## Na3NbSbO2(PO4)3 (Cc)
BEEF-vdW results
total magnetic moment: 0.00 μB per formula unit

## AgMnPdF5 (Pm)
r2SCAN+U results
total spin moment per formula unit: 0.00 μB

## Ni4GeAs3 (P63/mmc)
r²SCAN results
total magnetic moment: 0.00 μB per formula unit

## SrZnSnSe4 (Ama2)
r2SCAN+rVV10 results
total magnetic moment: 0.00 μB per formula unit

## CdSc2O4 (Fd-3m)
r2SCANh results
total spin moment per formula unit: 0.00 μB

## Fe3CoPdMn (P3m1)
MS-PBEl results
remark: another spin order may be lower
net magnetic moment: 13.58 μB per formula unit

## Li5AgSi2 (P-4m2)
r²SCAN results
magnetic moment: 0.00 μB/formula unit

## Li3Al2CrO6 (C2/m)
r²SCAN results
total spin moment: 0.00 μB per formula unit

## LiMnTiF6 (P321)
PBE+U results
magnetic moment: 4.00 μB per formula unit

## Ti2N2IBr (Pmm2)
r2SCAN+D4 results
net moment per formula unit: 0.00 μB

## paraelectric LN (R-3c)
B3LYP results
net moment per formula unit: 0.00 μB

## Ni2FeSbO6 (R-3)
r2SCAN+U results
net magnetic moment: 0.00 μB/formula unit

## Y2CoRhAl (Imm2)
r²SCAN results
magnetic moment: 0.00 μB/formula unit

## copper(II) metasilicate (CuSiO3) (Pmma)
PBEsol+SOC results
remark: not the ground state
total magnetic moment per formula unit: 1.00 μB

## Ta2WVSe8 (P3m1)
r2SCAN+rVV10 results
remark: doubtful; another spin order may be lower
magnetic moment per formula unit: 0.99 μB

## Sc3SiC (Pm-3m)
PBE results
magnetic moment: 0.00 μB/formula unit